Computed values

I-42d AgInSe2 (110) on top of P-4m2 InGaAs2 (112) [zincblende (110)], fit 2 was studied in r²SCAN+rVV10 (remark: not checked against measurements), where its valence band offset of AgInSe2 with respect to InGaAs2 equals -0.40 eV and its conduction band offset of AgInSe2 with respect to InGaAs2 equals -0.29 eV.

R-3m KNdTe2 (0001) on top of Pnma BaCl2 (001), fit 3 was studied in r²SCAN+rVV10 with HSE06 band edges (remark: 4f levels left out), where its valence band offset of KNdTe2 with respect to BaCl2 equals 3.30 eV and its conduction band offset of KNdTe2 with respect to BaCl2 equals -1.36 eV.

Within r²SCAN+rVV10 with HSE06 band edges, Fm-3m SnF3 (100) on top of Fm-3m PbSe (100) is found to have a valence band offset of SnF3 with respect to PbSe of -3.44 eV.

P4/nmm NdSF (001) on top of P31c Si3N4 (10-10) was studied in r²SCAN+rVV10 with HSE06 band edges (remark: 4f levels left out), where its valence band offset of NdSF with respect to Si3N4 equals -0.37 eV and its conduction band offset of NdSF with respect to Si3N4 equals -4.45 eV.

Within r²SCAN+rVV10 with HSE06 band edges, R-3m RbDyS2 (0001) on top of P42/nmc ZrO2 (101) (remark: 4f levels left out) is found to have a valence band offset of RbDyS2 with respect to ZrO2 of 5.06 eV and a conduction band offset of RbDyS2 with respect to ZrO2 of 2.50 eV.

Within r²SCAN+rVV10 with HSE06 band edges, P-4m2 HgCdTe2 (001) [zincblende (100)] on top of F-43m CdTe (100) is found to have a valence band offset of HgCdTe2 with respect to CdTe of 0.205 eV and a conduction band offset of HgCdTe2 with respect to CdTe of -0.654 eV.

Within r²SCAN+rVV10 with HSE06 band edges, Fm-3m TbN (100) on top of Fd-3m Ge (111), fit 2 (remark: 4f levels left out) is found to have a valence band offset of TbN with respect to Ge of -0.590 eV and a conduction band offset of TbN with respect to Ge of -0.532 eV.

P42/mnm TiO2 (100) on top of Pm-3m SrZrO3 (100) was studied in r²SCAN+rVV10 with HSE06 band edges, where its valence band offset of TiO2 with respect to SrZrO3 equals 0.200 eV and its conduction band offset of TiO2 with respect to SrZrO3 equals -1.27 eV.

Within r²SCAN+rVV10, I-42d CdSnAs2 (100) on top of I-42d CdSnP2 (100), fit 2 (remark: not checked against measurements) is found to have a valence band offset of CdSnAs2 with respect to CdSnP2 of 0.29 eV and a conduction band offset of CdSnAs2 with respect to CdSnP2 of -0.54 eV.

Within r²SCAN+rVV10 with HSE06 band edges, Pnma CuSbS2 (001) on top of Pm-3m BaSnO3 (100) is found to have a valence band offset of CuSbS2 with respect to BaSnO3 of 2.13 eV and a conduction band offset of CuSbS2 with respect to BaSnO3 of 1.19 eV.

Within r²SCAN+rVV10 with HSE06 band edges, F-43m CdTe (110) on top of Pnma La2TiO5 (001) is found to have a valence band offset of CdTe with respect to La2TiO5 of 1.62 eV and a conduction band offset of CdTe with respect to La2TiO5 of -2.19 eV.

Fm-3m BaSe (100) on top of Fd-3m Si (111), fit 3 was studied in r²SCAN+rVV10 with HSE06 band edges, where its valence band offset of BaSe with respect to Si equals -1.69 eV and its conduction band offset of BaSe with respect to Si equals -0.143 eV.

P42/mnm CoF2 (100) on top of P-4m2 Ga2AsP (100) [zincblende (110)] was studied in r²SCAN+rVV10 with HSE06 band edges, where its valence band offset of CoF2 with respect to Ga2AsP equals -2.14 eV and its conduction band offset of CoF2 with respect to Ga2AsP equals 1.07 eV.

Within r²SCAN+rVV10 with HSE06 band edges, F-43m BeS (110) on top of P-4m2 AlInP2 (100) [zincblende (110)] is found to have a valence band offset of BeS with respect to AlInP2 of -1.66 eV and a conduction band offset of BeS with respect to AlInP2 of 0.228 eV.

Within r²SCAN+rVV10 with HSE06 band edges, P63mc InN (11-20) on top of Amm2 BaTiO3 (010) is found to have a valence band offset of InN with respect to BaTiO3 of 1.68 eV and a conduction band offset of InN with respect to BaTiO3 of -1.15 eV.

C2/c SrSiO3 (11-1) on top of Ibam Ba2ZnSb2 (010) was studied in r²SCAN+rVV10 with HSE06 band edges, where its valence band offset of SrSiO3 with respect to Ba2ZnSb2 equals -4.85 eV and its conduction band offset of SrSiO3 with respect to Ba2ZnSb2 equals 0.997 eV.

F-43m InP (110) on top of Fm-3m PbSe (110) was studied in r²SCAN+rVV10 with HSE06 band edges, where its valence band offset of InP with respect to PbSe equals -0.374 eV.

P63mc ZnO (11-20) on top of F-43m AlP (110) was studied in r²SCAN+rVV10 with HSE06 band edges, where its valence band offset of ZnO with respect to AlP equals -1.44 eV and its conduction band offset of ZnO with respect to AlP equals -1.19 eV.

Fm-3m NaCl (100) on top of Fm-3m PbTe (100) was studied in r²SCAN+rVV10 with HSE06 band edges, where its valence band offset of NaCl with respect to PbTe equals -3.09 eV and its conduction band offset of NaCl with respect to PbTe equals 3.21 eV.

Within r²SCAN+rVV10 with HSE06 band edges, Pn-3m Ag2O (110) on top of F-43m GaAs (110) is found to have a valence band offset of Ag2O with respect to GaAs of -0.797 eV and a conduction band offset of Ag2O with respect to GaAs of -1.07 eV.

P-3m1 AgScSe2 (0001) on top of F-43m GaAs (111)A, fit 2 was studied in r²SCAN+rVV10 with HSE06 band edges, where its valence band offset of AgScSe2 with respect to GaAs equals -0.629 eV and its conduction band offset of AgScSe2 with respect to GaAs equals -0.584 eV.

6H SiC(0001)B on I41/amd CaCrO4(110) was studied in r²SCAN+rVV10 with HSE06 band edges, where its valence band offset of SiC with respect to CaCrO4 equals 2.45 eV and its conduction band offset of SiC with respect to CaCrO4 equals 1.81 eV.

Within r²SCAN+rVV10 with HSE06 band edges, Pmn21 AgCu2PS4 (010) on top of R-3m KPrS2 (0001) (remark: 4f levels left out) is found to have a valence band offset of AgCu2PS4 with respect to KPrS2 of -1.92 eV and a conduction band offset of AgCu2PS4 with respect to KPrS2 of -2.50 eV.

R-3 ScCl3 (0001) on top of P63/mmc MoS2 (0001) was studied in r²SCAN+rVV10 with HSE06 band edges, where its valence band offset of ScCl3 with respect to MoS2 equals -3.19 eV and its conduction band offset of ScCl3 with respect to MoS2 equals 0.52 eV.

P63/mmc BN (0001) on top of P-3m1 Ge2Sb2Te5 (0001) was studied in r²SCAN+rVV10 with HSE06 band edges, where its valence band offset of BN with respect to Ge2Sb2Te5 equals -1.91 eV and its conduction band offset of BN with respect to Ge2Sb2Te5 equals 3.27 eV.

Within r²SCAN+rVV10 with HSE06 band edges, I-42d CuInS2 (101) on top of P63mc InN (11-20) is found to have a valence band offset of CuInS2 with respect to InN of 0.814 eV and a conduction band offset of CuInS2 with respect to InN of 1.32 eV.

P63mc CuI (11-20) on top of C2/c BiVO4 (010) was studied in r²SCAN+rVV10 with HSE06 band edges, where its valence band offset of CuI with respect to BiVO4 equals 2.19 eV and its conduction band offset of CuI with respect to BiVO4 equals 1.64 eV.

I-42m Zr3GeO8 (001) on top of Pmc21 ScAlN2 (010) [wurtzite (10-10)] was studied in r²SCAN+rVV10 with HSE06 band edges, where its valence band offset of Zr3GeO8 with respect to ScAlN2 equals -2.24 eV and its conduction band offset of Zr3GeO8 with respect to ScAlN2 equals -0.733 eV.

Within r²SCAN+rVV10 with HSE06 band edges, F-43m InSb (110) on top of P-4m2 CdZnTe2 (100) [zincblende (110)], fit 3 (remark: this method missed its lab check) is found to have a valence band offset of InSb with respect to CdZnTe2 of 0.76 eV and a conduction band offset of InSb with respect to CdZnTe2 of -0.68 eV.

Pnnm RuSb2 (010) on top of F-43m InP (110) was studied in r²SCAN+rVV10 with HSE06 band edges, where its valence band offset of RuSb2 with respect to InP equals 0.205 eV and its conduction band offset of RuSb2 with respect to InP equals -0.655 eV.

Ia-3 Mg3P2 (100) on top of I-42m Cu2CdSiTe4 (001) was studied in r²SCAN+rVV10 with HSE06 band edges, where its valence band offset of Mg3P2 with respect to Cu2CdSiTe4 equals -0.713 eV and its conduction band offset of Mg3P2 with respect to Cu2CdSiTe4 equals 0.379 eV.

P21/c La2SiO5 (10-1) on top of P43212 ZnP2 (001) was studied in r²SCAN+rVV10 with HSE06 band edges, where its valence band offset of La2SiO5 with respect to ZnP2 equals -2.53 eV and its conduction band offset of La2SiO5 with respect to ZnP2 equals 1.59 eV.